stannite-type Cu2HgSiTe4; r2SCAN meta-GGA; G-modulus: 24 GPa; modulus of elasticity: 63 GPa
Ta2NbSe6H3 (space group Cm); rVV10; reciprocal of the direction-averaged inverse hole effective mass: 1.476 m_0; Voigt–Reuss–Hill shear modulus: 30.70 GPa; Hill Young's modulus EH: 77.17 GPa; maximum zone-centre phonon frequency ω_max of the modelled cell: 1225 cm-1; alloy formation enthalpy from the R3m parent compounds TaSe2H and NbSe2H: -0.698 meV per atom; isotropic Poisson ratio (VRH): 0.257